r2SCAN predicts that WSb2O6 (P21/c) has a mean surface energy of the equilibrium shape of 0.43 J/m², a share of the equilibrium shape on its main form of face of 41 %, a flatness of the equilibrium shape of 1.66, an elongation of the equilibrium shape of 1.09, a sphericity of the equilibrium shape of 0.86 and a formation energy of a 5 nm particle of -1.767 eV per atom. r2SCAN gives Ti5Sn2N4 (P-6m2) a mean surface energy of the equilibrium shape of 0.66 J/m², a share of the equilibrium shape on its main form of face of 63 %, a flatness of the equilibrium shape of 3.21 and an elongation of the equilibrium shape of 1.